AuNiS2 (space group R-3m) by r²SCAN → avg. Im ε_inter for λ from 800 to 2500 nm 14
rutile O2Ti, N_i diffusion, 3+ charge state by HSE06 (remark: this method missed its lab check) → barrier to long-range migration in 3D 1.23 eV
NaSrBr3 (space group R-3) by HSE06 → computed direct gap E_g^dir 5.68 eV
Al14Mg3O24 (space group Cm) by r²SCAN (remark: signs depend on the cell's orientation) → piezoelectric tensor component e11 -0.13 C/m2, piezoelectric tensor component e12 0.07 C/m2, piezoelectric tensor component e13 0.02 C/m2, piezoelectric tensor component e15 0.06 C/m2, piezoelectric tensor component e24 -0.06 C/m2, piezoelectric tensor component e26 0.06 C/m2